| Compound | Space group | Method | Result |
|---|---|---|---|
| Ga₈P₃NAs₄ | R3m, No. 160 | MACE-MPA-0 (machine-learned potential) | unit cell volume (hexagonal axes) 1006 Å³; number of formula units Z 3 |
| PbLi₂GeS₄ | I-42m, No. 121 | r2SCAN | unit cell volume 334.9 Å³; number of formula units Z 2 |
| LiSi2N3 | Cmc21 | PBEsol | unit cell volume 233.6 Å³; number of atoms in the cell 24 |
| MoNaO₃F | C2/m, No. 12 | HSE06 | unit cell volume 363.4 Å³; number of formula units Z 4 |
| CaSr₂SiO | P4/mmm, No. 123 | r2SCAN | unit cell volume (5 atoms) 119.8 Å³; volume per atom 23.96 Å³ |
| NbTi₂ZrGe₂ | P4mm, No. 99 | PBEsol | unit cell volume 100.5 Å³; number of atoms in the cell 6 |
| TaSi7C4Ge4 | P3m1 | SevenNet-l3i5 (machine-learned potential) | unit cell volume (Z = 1) 241.9 Å³ |
| Sn₂CdBeAs₄ | I-42m, No. 121 | MACE-MPA-0 (machine-learned potential) | unit cell volume 411.7 Å³; number of formula units Z 2 |